DFT results

Al6TiHf [P4/mmm]; DFT-r2SCAN; unit cell volume 128.9 Å³; number of formula units Z 1
MnW3B8 [Fmmm]; MACE-MPA-0 (machine-learned potential) (remark: not the ground state); volume of the conventional unit cell (48 atoms) 408.5 Å³; volume per atom 8.511 Å³
Ti4C2SbTe [P-6m2]; DFT-r2SCAN; unit cell volume (Z = 1) 120.2 Å³
In3GaP2As2 [C2]; PET-MAD-S 1.6+D3(BJ) (machine-learned potential); cell volume (32 atoms) 808.6 Å³; volume per atom 25.27 Å³
PdPt3Ag [C2/c]; DFT-HSE06; volume of the unit cell (Z = 4) 308.5 Å³
AuInSb2 [P3m1]; DFT (LDA); cell volume V 119.9 Å³; number of atoms in the cell 4
Al2GaScO6 [P-3m1]; MACE-MPA-0 (machine-learned potential); unit-cell volume 102.6 Å³; number of formula units Z 1
β-MoB2; DFT-PBE; unit cell volume (hexagonal axes, 18 atoms) 165.1 Å³
Ru5Si3 [Pbam]; DFT-r2SCAN; conventional cell volume 205.8 Å³; number of atoms in the cell 16
C4O2N4S2 [P-1]; r2SCAN+D4; unit-cell volume 171.5 Å³; number of atoms in the cell 12; volume per atom 14.29 Å³
CaVC [P1]; DFT-r2SCAN; unit cell volume (72 atoms) 1503 Å³
ordered Ge0.5Si0.5C [P-6m2]; r2SCAN+D3(BJ); unit cell volume 59.95 Å³; number of atoms in the cell 4
ordered In0.2Al0.8P [R3m]; BLYP+D3(BJ); unit-cell volume (hexagonal axes) 646.2 Å³; number of atoms in the cell 30
Ga3AlPt4Ge4 [P-43m]; mBEEF; cell volume V 207.7 Å³; number of atoms in the cell 12
PbCdGe2P4 [I-4]; PET-OMAD-S (machine-learned potential); volume of the conventional unit cell 378.3 Å³; number of formula units Z 2
MnTmGe [Pnma]; DFT-PBE; unit-cell volume (12 atoms) 224.2 Å³